DFT results

crystal; space group; system; theory; result
Mg5O(OH)8; P-3m1; -; r²SCAN+rVV10; mh* (ab plane) 2.1 m_e
orthorhombic GeP3 (germanium triphosphide); Pmm2, #25; -; r2SCAN; "occupation n_4s per Ge atom 1.5; band center ε_4s − EF of occupied Ge states -8.52 eV; occupation n_4p per Ge atom 2.4; band center ε_4p − EF of occupied Ge states -4.98 eV; occupation n_3p per P atom 3.3; band center ε_3p − EF of occupied P states -4.73 eV"
CoThI; P-3m1; -; r²SCAN+rVV10; formation energy from the elements -0.7 eV per atom
Fm-3m CdF2(111) on C2/c ZrMo2O8(20-1); -; -; r²SCAN+rVV10; "interface separation energy 1.45 J m-2; shortest interatomic distance across the interface 2.03 angstrom; interface dipole potential step ΔV -1.12 eV"
A-type yttrium(III) oxide; P-3m1, #164; electrons as charge carriers; HSE06+SOC; "thermopower S with 1e+18 carriers/cm³ at room temperature -523 uV/K; thermopower S with 1e+19 carriers/cm³ at room temperature -326 uV/K; thermopower S with 1e+20 carriers/cm³ at room temperature -146 uV/K; thermopower S with 1e+21 carriers/cm³ at room temperature -54 uV/K"
cubic argentous oxide; Pn-3m, #224; -; HSE06+SOC; "thermoelectric power of the undoped crystal at 600 K with density-of-states scattering -560 uV/K; thermoelectric power of the undoped crystal at 900 K with density-of-states scattering -485 uV/K"
monoclinic PdP2S6; C2, #5; -; r²SCAN+rVV10; "electron effective mass m* (in-plane) 0.73 m_e; m*_DOS (electrons) 1.5 m_e; Nc at room temperature 4.8e+19 cm⁻³; energy offset of the second conduction band from the first 0.31 eV; hole effective mass mp* 1.5 m_e; in-plane mh* 1.1 m_e"
Na4CdP2; R-3m; -; r²SCAN+rVV10; formation energy from the elements -0.4 eV per atom